Calculated properties

Calculations on orthorhombic perovskite LaInO3 with DFT-r2SCAN yield a unit cell volume (Z = 4) of 281.6 Å³ and a volume per atom of 14.08 Å³.

With DFT-PBEsol, we obtain for hcp Zn (P63/mmc) a volume of the conventional unit cell of 27.86 Å³ and a number of atoms in the cell of 2.

Calculations on Ti3Pb (P6_3/mmc, No. 194) with optB88-vdW yield a volume of the conventional unit cell (8 atoms) of 147.9 Å³ and a volume per atom of 18.49 Å³.

With PBEsol+D3, we obtain for RbNaZnSe2 (I-4m2, No. 119) a unit-cell volume of 259.1 Å³, a number of formula units Z of 2 and a volume per atom of 25.91 Å³.

With DFT-PBE, we obtain for TaAsO (P21/c) a unit cell volume (12 atoms) of 189.2 Å³.

With DFT-PBEsol, we obtain for Ba2ScAuO6 (Fm-3m) a unit cell volume (40 atoms) of 541.8 Å³.

Calculations on In3Sb2P (I-4m2) with DFT-PBE yield a unit cell volume (12 atoms) of 396.1 Å³.

Calculations on SnZrS2Se2 (C2/m, No. 12) with rev-vdW-DF2 yield a unit cell volume (Z = 2) of 294.1 Å³.

Calculations on InGaTlSb3 (Cc, No. 9) with DFT-PBEsol yield a volume of the conventional unit cell (24 atoms) of 794.9 Å³.

With r2SCAN+rVV10, we obtain for Nd2BC (C2/m) a volume of the conventional unit cell of 347.0 Å³ and a number of formula units Z of 4.

With PET-OMAD-S (machine-learned potential), we obtain for HfTi2CN2 (P3m1) a unit-cell volume of 61.50 Å³ and a number of atoms in the cell of 6.

With PET-MAD-S 1.6+D3(BJ) (machine-learned potential), we obtain for SrAt2 (P-3m1, No. 164) a volume of the unit cell (3 atoms) of 139.5 Å³.